Calculated properties

* L12 Pt3Sn [Pm-3m], -1% biaxial strain in the (001) plane: PET-OMat-S (machine-learned potential) energy difference ΔE with respect to the unstrained lattice 2.390 meV atom⁻¹, half-trace of the in-plane stress tensor (compression negative) -2.338 GPa
* Cd2Ge2AsP3 [C2], -2% uniaxial strain along [100]: r2SCAN energy difference ΔE with respect to the unstrained lattice 2.237 meV atom⁻¹, σ (uniaxial, tension positive) -1.524 GPa
* BiSe2 [C2/m], -3.6% uniaxial strain along [010]: GFN1-xTB (tight binding) energy difference ΔE with respect to the unstrained lattice 5.921 meV atom⁻¹, σ (uniaxial, tension positive) -2.321 GPa
* ordered InBr0.8I0.2 [C2/m], +1.2% shear strain between [001] and [010]: SevenNet-l3i5 (machine-learned potential) energy difference ΔE with respect to the unstrained lattice 0.127 meV atom⁻¹, τ 0.085 GPa
* CsKMoOF5 [Imm2], -1% biaxial strain in the (010) plane: SevenNet-l3i5 (machine-learned potential) energy difference ΔE with respect to the unstrained lattice 0.137 meV atom⁻¹, half-trace of the in-plane stress tensor (compression negative) -0.105 GPa
* Cd2Hg2SeS2Te [Pm], +2% uniaxial strain along [010], other dimensions held: PBEsol energy difference ΔE with respect to the unstrained lattice 2.527 meV atom⁻¹, σ (uniaxial, tension positive) 1.429 GPa
* ScNi2Pt2Au [Imm2], +2.4% biaxial strain in the (001) plane: PET-MAD-S 1.6 (machine-learned potential) energy difference ΔE with respect to the unstrained lattice 11.79 meV atom⁻¹, half-trace of the in-plane stress tensor (compression negative) 5.013 GPa
* InGa2Te2Se [Cm], -3% biaxial strain in the (001) plane: r2SCAN+rVV10 energy difference ΔE with respect to the unstrained lattice 8.860 meV atom⁻¹, half-trace of the in-plane stress tensor (compression negative) -1.413 GPa